When p-type transport in CaGe4O9 in C2, monoclinic is calculated with HSE06 + SOC (remark: The holes are so heavy that they may hop rather than move in bands, which the calculation assumes), the Seebeck coefficient S at T = 600 K and doping concentration 1e+18 cm⁻³ is 847 uV/K, the Seebeck coefficient S at T = 600 K and doping concentration 1e+19 cm⁻³ is 649 uV/K, the Seebeck coefficient S at T = 600 K and doping concentration 1e+20 cm⁻³ is 450 uV/K and the Seebeck coefficient S at T = 600 K and doping concentration 1e+21 cm⁻³ is 251 uV/K.
When p-type transport in Cu4SnP10 in R3m, rhombohedral is calculated with r2SCAN + SOC (remark: The undoped crystal's own electrons and holes change the coefficient by 10 μV/K or more up to 10¹⁸ per cm³ at 600 K and up to 10¹⁹ at 900 K, and the second set's often at heavier doping and lower temperature too. Those values, of which some even have their sign reversed, hang on the gap, and on giving electrons and holes the same relaxation time. r2SCAN usually makes a gap too narrow. HSE06 gives these bands a gap of 1.04 eV), the Seebeck coefficient S at T = 600 K and doping concentration 1e+18 cm⁻³ is 641 uV/K, the Seebeck coefficient S at T = 600 K and doping concentration 1e+19 cm⁻³ is 496 uV/K, the Seebeck coefficient S at T = 600 K and doping concentration 1e+20 cm⁻³ is 314 uV/K and the Seebeck coefficient S at T = 600 K and doping concentration 1e+21 cm⁻³ is 147 uV/K.
When electrons in MgTi4(PO4)6 in R-3 is calculated with HSE06 + SOC (remark: The electrons are so heavy that they may hop rather than move in bands, which the calculation assumes), the Seebeck coefficient S at T = 600 K and doping concentration 1e+18 cm⁻³ is -824 uV/K, the Seebeck coefficient S at T = 600 K and doping concentration 1e+19 cm⁻³ is -626 uV/K, the Seebeck coefficient S at T = 600 K and doping concentration 1e+20 cm⁻³ is -427 uV/K and the Seebeck coefficient S at T = 600 K and doping concentration 1e+21 cm⁻³ is -230 uV/K.
We ran HSE06 + SOC on electrons in MgAl4O7 in C2/c and found that its Seebeck coefficient S at T = 600 K and doping concentration 1e+18 cm⁻³ is -468 uV/K, its Seebeck coefficient S at T = 600 K and doping concentration 1e+19 cm⁻³ is -273 uV/K and its Seebeck coefficient S at T = 600 K and doping concentration 1e+20 cm⁻³ is -106 uV/K.
When p-type transport in BiPdSbO6 in P312, trigonal is calculated with r2SCAN + SOC (remark: The undoped crystal's own electrons and holes change the coefficient by 10 μV/K or more up to 10¹⁹ per cm³ at 900 K, and the second set's often at heavier doping and lower temperature too. Those values hang on the gap, and on giving electrons and holes the same relaxation time. r2SCAN usually makes a gap too narrow. HSE06 gives these bands a gap of 1.62 eV), the Seebeck coefficient S at T = 600 K and doping concentration 1e+18 cm⁻³ is 739 uV/K, the Seebeck coefficient S at T = 600 K and doping concentration 1e+19 cm⁻³ is 542 uV/K, the Seebeck coefficient S at T = 600 K and doping concentration 1e+20 cm⁻³ is 346 uV/K and the Seebeck coefficient S at T = 600 K and doping concentration 1e+21 cm⁻³ is 161 uV/K.
When p-type transport in Cs2NaSmCl6 in Fm-3m, cubic is calculated with r2SCAN + SOC, the Seebeck coefficient S at T = 600 K and doping concentration 1e+18 cm⁻³ is 802 uV/K, the Seebeck coefficient S at T = 600 K and doping concentration 1e+19 cm⁻³ is 603 uV/K, the Seebeck coefficient S at T = 600 K and doping concentration 1e+20 cm⁻³ is 405 uV/K and the Seebeck coefficient S at T = 600 K and doping concentration 1e+21 cm⁻³ is 207 uV/K.
We ran r2SCAN + SOC on electron carriers in hydrohalite (NaCl·2H2O) and found that its Seebeck coefficient S at T = 600 K and doping concentration 1e+18 cm⁻³ is -489 uV/K, its Seebeck coefficient S at T = 600 K and doping concentration 1e+19 cm⁻³ is -294 uV/K and its Seebeck coefficient S at T = 600 K and doping concentration 1e+20 cm⁻³ is -121 uV/K.
When p-type transport in beta-BiNbO4 is calculated with r2SCAN + SOC, the Seebeck coefficient S at T = 600 K and doping concentration 1e+18 cm⁻³ is 664 uV/K, the Seebeck coefficient S at T = 600 K and doping concentration 1e+19 cm⁻³ is 465 uV/K, the Seebeck coefficient S at T = 600 K and doping concentration 1e+20 cm⁻³ is 268 uV/K and the Seebeck coefficient S at T = 600 K and doping concentration 1e+21 cm⁻³ is 80 uV/K.
When p-type transport in CaGa2As2 in P6_3/mmc, hexagonal is calculated with r2SCAN + SOC (remark: The undoped crystal's own electrons and holes change the coefficient by 10 μV/K or more up to 10¹⁸ per cm³ at 600 K and up to 10¹⁹ at 900 K, and the second set's often at heavier doping and lower temperature too. Those values hang on the gap, and on giving electrons and holes the same relaxation time. r2SCAN usually makes a gap too narrow. HSE06 gives these bands a gap of 0.47 eV), the Seebeck coefficient S at T = 600 K and doping concentration 1e+18 cm⁻³ is 147 uV/K, the Seebeck coefficient S at T = 600 K and doping concentration 1e+19 cm⁻³ is 181 uV/K and the Seebeck coefficient S at T = 600 K and doping concentration 1e+20 cm⁻³ is 67 uV/K.
When p-type transport in ZnV2O2F8 in P-1, triclinic is calculated with r2SCAN + SOC (remark: The holes are so heavy that they may hop rather than move in bands, which the calculation assumes), the Seebeck coefficient S at T = 600 K and doping concentration 1e+18 cm⁻³ is 829 uV/K, the Seebeck coefficient S at T = 600 K and doping concentration 1e+19 cm⁻³ is 631 uV/K, the Seebeck coefficient S at T = 600 K and doping concentration 1e+20 cm⁻³ is 432 uV/K and the Seebeck coefficient S at T = 600 K and doping concentration 1e+21 cm⁻³ is 235 uV/K.
When p-type transport in Rb2KInF6 in Fm-3m, cubic is calculated with r2SCAN + SOC, the Seebeck coefficient S at T = 600 K and doping concentration 1e+18 cm⁻³ is 847 uV/K, the Seebeck coefficient S at T = 600 K and doping concentration 1e+19 cm⁻³ is 649 uV/K, the Seebeck coefficient S at T = 600 K and doping concentration 1e+20 cm⁻³ is 450 uV/K and the Seebeck coefficient S at T = 600 K and doping concentration 1e+21 cm⁻³ is 250 uV/K.
When electrons in GeSiS3 in P21/c is calculated with HSE06 + SOC, the Seebeck coefficient S at T = 600 K and doping concentration 1e+18 cm⁻³ is -520 uV/K, the Seebeck coefficient S at T = 600 K and doping concentration 1e+19 cm⁻³ is -324 uV/K and the Seebeck coefficient S at T = 600 K and doping concentration 1e+20 cm⁻³ is -148 uV/K.
We ran HSE06 + SOC on electron carriers in YBi3V4O16 in C222, orthorhombic and found that its Seebeck coefficient S at T = 600 K and doping concentration 1e+18 cm⁻³ is -733 uV/K, its Seebeck coefficient S at T = 600 K and doping concentration 1e+19 cm⁻³ is -534 uV/K, its Seebeck coefficient S at T = 600 K and doping concentration 1e+20 cm⁻³ is -336 uV/K and its Seebeck coefficient S at T = 600 K and doping concentration 1e+21 cm⁻³ is -138 uV/K.
When electron carriers in NaAlSi3O8 in P-1, triclinic is calculated with HSE06 + SOC, the Seebeck coefficient S at T = 600 K and doping concentration 1e+18 cm⁻³ is -492 uV/K, the Seebeck coefficient S at T = 600 K and doping concentration 1e+19 cm⁻³ is -296 uV/K and the Seebeck coefficient S at T = 600 K and doping concentration 1e+20 cm⁻³ is -122 uV/K.
We ran r2SCAN + SOC on electron carriers in ordered Hg0.75Cd0.25Se in Pmn2_1, orthorhombic (remark: The undoped crystal's own electrons and holes change the coefficient by 10 μV/K or more up to 10¹⁸ per cm³ at 300 K, up to 10¹⁸ at 600 K and up to 10¹⁹ at 900 K, and the second set's often at heavier doping and lower temperature too. Those values hang on the gap, and on giving electrons and holes the same relaxation time. r2SCAN can close a real gap. HSE06 gives these bands a gap of 0.21 eV) and found that its Seebeck coefficient S at T = 600 K and doping concentration 1e+18 cm⁻³ is -79 uV/K and its Seebeck coefficient S at T = 600 K and doping concentration 1e+19 cm⁻³ is -81 uV/K.
We ran HSE06 + SOC on electron carriers in Sn2OF5 in C2/m, monoclinic and found that its Seebeck coefficient S at T = 600 K and doping concentration 1e+18 cm⁻³ is -492 uV/K, its Seebeck coefficient S at T = 600 K and doping concentration 1e+19 cm⁻³ is -297 uV/K and its Seebeck coefficient S at T = 600 K and doping concentration 1e+20 cm⁻³ is -124 uV/K.
When electron carriers in ordered Cd0.5Zn0.5Se in R3m, rhombohedral is calculated with HSE06 + SOC, the Seebeck coefficient S at T = 600 K and doping concentration 1e+18 cm⁻³ is -319 uV/K, the Seebeck coefficient S at T = 600 K and doping concentration 1e+19 cm⁻³ is -142 uV/K and the Seebeck coefficient S at T = 600 K and doping concentration 1e+20 cm⁻³ is -43 uV/K.
When holes in ZnH4C4O4 in C2/c is calculated with r2SCAN + SOC (remark: The holes are so heavy that they may hop rather than move in bands, which the calculation assumes), the Seebeck coefficient S at T = 600 K and doping concentration 1e+18 cm⁻³ is 879 uV/K, the Seebeck coefficient S at T = 600 K and doping concentration 1e+19 cm⁻³ is 681 uV/K, the Seebeck coefficient S at T = 600 K and doping concentration 1e+20 cm⁻³ is 483 uV/K and the Seebeck coefficient S at T = 600 K and doping concentration 1e+21 cm⁻³ is 286 uV/K.
When electrons in Ca4Al6O12S in I-43m is calculated with r2SCAN + SOC, the Seebeck coefficient S at T = 600 K and doping concentration 1e+18 cm⁻³ is -479 uV/K, the Seebeck coefficient S at T = 600 K and doping concentration 1e+19 cm⁻³ is -284 uV/K and the Seebeck coefficient S at T = 600 K and doping concentration 1e+20 cm⁻³ is -114 uV/K.